Calculated properties

[r2SCAN] Hf2CAs (R3m): Hf 5d projected DOS at the Fermi level (states/eV per Hf atom) = 0.64, C 2p projected DOS at the Fermi level (states/eV per C atom) = 0.12, As 4s projected DOS at the Fermi level (states/eV per As atom) = 0.010, As 4p projected DOS at the Fermi level (states/eV per As atom) = 0.37
[r2SCAN] Pt2AgB (R-3m, no. 166): Pt 5d projected DOS at the Fermi level (states/eV per Pt atom) = 0.19, Ag 4d projected DOS at the Fermi level (states/eV per Ag atom) = 0.040, B 2p projected DOS at the Fermi level (states/eV per B atom) = 0.26
[r2SCAN] Sc2CoCuSn2 (P3m1, no. 156): Sc 3d projected DOS at the Fermi level (states/eV per Sc atom) = 0.59, Co 3d projected DOS at the Fermi level (states/eV per Co atom) = 0.77, Cu 3d projected DOS at the Fermi level (states/eV per Cu atom) = 0.10, Sn 5s projected DOS at the Fermi level (states/eV per Sn atom) = 0.006, Sn 5p projected DOS at the Fermi level (states/eV per Sn atom) = 0.25
[r2SCAN] ordered Sc3GeTe1.5S0.5 (C2/m, no. 12): Sc 3d projected DOS at the Fermi level (states/eV per Sc atom) = 0.64, Ge 4s projected DOS at the Fermi level (states/eV per Ge atom) = 0.003, Ge 4p projected DOS at the Fermi level (states/eV per Ge atom) = 0.083, Te 5s projected DOS at the Fermi level (states/eV per Te atom) = 0.002, Te 5p projected DOS at the Fermi level (states/eV per Te atom) = 0.068, S 3p projected DOS at the Fermi level (states/eV per S atom) = 0.028